Calculated properties

Compound, Symmetry, Theory, Result
NbV2Ge2, P4/mbm, DFT-PBE, conventional cell volume (10 atoms) 151.8 Å³
NaLiCaI4, P2/m, DFT-PBE, conventional cell volume 257.1 Å³; number of atoms in the cell 7; volume per atom 36.73 Å³
LaY2In3Se6, C2/c, DFT-r2SCAN, conventional cell volume 1428 Å³; number of atoms in the cell 48; volume per atom 29.74 Å³
Mg2YCu2, I4/mmm, SevenNet-0 (machine-learned potential), conventional cell volume 195.2 Å³; number of atoms in the cell 10
TlBr3, I4_132, DFT-r2SCAN, conventional cell volume 1459 Å³; number of atoms in the cell 32
LiCH3Se3, Pna2_1, PBE+D3(BJ), conventional cell volume (32 atoms) 642.7 Å³
YScPd2Ga2, P-3m1, DFT-PBEsol, conventional cell volume (6 atoms) 108.6 Å³
SrCa5Pt3Li3, Cm, DFT-PBEsol, conventional cell volume 661.2 Å³; number of atoms in the cell 24
Nb5W, Cmmm, PET-OMat-S (machine-learned potential), conventional cell volume 214.5 Å³; number of formula units Z 2
BaSn2P2, R-3m, DFT-r2SCAN, "conventional cell volume (hexagonal axes, Z = 3) 418.1 Å³"
L12 ZrAl3, -, SevenNet-0 (machine-learned potential), conventional cell volume 69.15 Å³; number of formula units Z 1; volume per atom 17.29 Å³
ZrMoAl6, P4/mmm, DFT (LDA), conventional cell volume 123.2 Å³; number of atoms in the cell 8
MgGe2SnTe5, P3m1, rev-vdW-DF2, conventional cell volume 256.3 Å³; number of atoms in the cell 9
Hf2TaB6, P6/mmm, DFT-r2SCAN, conventional cell volume 86.31 Å³; number of formula units Z 1; volume per atom 9.590 Å³
Nb2Pt, P4/nmm, TPSS, conventional cell volume (6 atoms) 103.8 Å³
LaAg2Pb2, I4/mmm, DFT-PBEsol, conventional cell volume (10 atoms) 255.7 Å³; volume per atom 25.57 Å³
Ga4P3N, P-43m, PET-MAD-S 1.6 (machine-learned potential), conventional cell volume 141.8 Å³; number of atoms in the cell 8; volume per atom 17.72 Å³
MoPt, Pmma, DFT-r2SCAN, conventional cell volume 60.51 Å³; number of atoms in the cell 4
Ba2GaSbO6, P4/mmm, DFT-r2SCAN, conventional cell volume (Z = 1) 132.8 Å³
SrRu4O8, I4/m, DFT-r2SCAN, conventional cell volume 281.3 Å³; number of atoms in the cell 26; volume per atom 10.82 Å³
Fe3Au, Pm-3m, DFT-r2SCAN, conventional cell volume 54.89 Å³; number of formula units Z 1
SrSmNiO4, I4mm, DFT-r2SCAN, conventional cell volume (14 atoms) 172.9 Å³
Ga6N3PAs2, P31m, DFT-PBEsol, conventional cell volume 194.8 Å³; number of atoms in the cell 12; volume per atom 16.23 Å³
AlCo2Cu4, P1, EAM (force field), conventional cell volume (7 atoms) 85.74 Å³
HfPtGa, P-6m2, PET-OMat-S (machine-learned potential), conventional cell volume (3 atoms) 52.26 Å³
Sr2OsZnO6, C2/m, DFT-PBEsol, conventional cell volume 246.2 Å³; number of formula units Z 2; volume per atom 12.31 Å³
Sc3InSe3S3, R3, DFT-r2SCAN, conventional cell volume (hexagonal axes) 693.2 Å³; number of atoms in the cell 30
cubic BaCl2, Fm-3m, DFT (LDA), conventional cell volume 366.2 Å³; number of formula units Z 4; volume per atom 30.51 Å³
TlPO3, P2_1/c, DFT-PBEsol, conventional cell volume 325.4 Å³; number of formula units Z 4
Rb2Se3, Cmc2_1, DFT-PBEsol, conventional cell volume (Z = 4) 644.3 Å³
K2ReOF4, P4/mmm, DFT-r2SCAN, conventional cell volume (8 atoms) 136.9 Å³; volume per atom 17.11 Å³
YTa3N6, C2/m, DFT-r2SCAN, conventional cell volume 277.8 Å³; number of atoms in the cell 20